First-principles data

compound; symmetry; case; method; remark; result
Mg2Pt3Al9; Cmcm; -; r²SCAN; -; "intraband plasma frequency 3.20 eV; vF,rms 6.17 ×10⁵ m/s; product of electrical resistivity ρ and carrier mean free path λ 32.5 ×10⁻¹⁶ Ω m²; ωp,min 2.44 eV; max. plasma freq. 3.55 eV; product of resistivity and electron mean free path along the most favourable axis 25.2 ×10⁻¹⁶ Ω m²"
monoclinic W(PO4)F; C2/c; (001) face, PF-terminated, with O beneath, from the bulk band edges; r2SCAN+U; -; surface electron affinity χ 4.19 eV
Bi3Se4(0001) (R-3m) on top of Ga2O3(0001) (R-3c); -; -; r2SCAN+rVV10; this method failed a lab check: work of separation; separation work 0.40 J/m^2
tetragonal Ca-Y-Zn-Al compound CaYZnAl; P4mm; -; r²SCAN; -; formation energy -0.33 eV per atom
tetragonal gadolinium oxytelluride; I4/mmm; -; r²SCAN; -; maximum spin moment within an atomic sphere 6.85 Bohr magnetons
monoclinic Fr2Gd6N2Te7; C2/m; -; r2SCAN+rVV10; -; "energy above the convex hull 0.0 meV/atom; ρ 6.72 g/cm³; formation energy with SOC -1.711 eV per atom"
tetragonal SrZnAsF; P4/nmm; for T = 300 K; r²SCAN; -; "3rd-order/2nd-order force ratio in percent for thermal displacements with classical statistics 22; percent of heat-carrying phonon scattering due to four-phonon processes 7; 100 × κC/(κP + κC) 4"
tetragonal La-Mg-Pt-Zn compound La2MgPt3Zn4; P-4m2; -; r²SCAN; -; formation energy -0.78 eV per atom
monoclinic RbKSiTe2S; C2/m; -; r2SCAN+rVV10; -; "average QTAIM charge of Rb 0.80 e; average QTAIM charge of K 0.82 e; average QTAIM charge of Si 1.70 e; average QTAIM charge of Te -0.95 e; average QTAIM charge of S -1.43 e"
C8H9NOS; P-1; -; r2SCAN+rVV10; -; energy spacing of the two uppermost valence bands 0.18 eV
orthorhombic HfNbTi2C4 (hafnium niobium titanium carbide); Cmmm; -; PET-MAD-S 1.6 (machine-learned potential); -; minimum optical phonon frequency ω_min at the Γ point (imaginary modes negative) 140.6 1/cm
B19 WIr; -; (100) face, WIr-terminated, with WIr beneath; r²SCAN; -; specific surface energy 2.84 J/m^2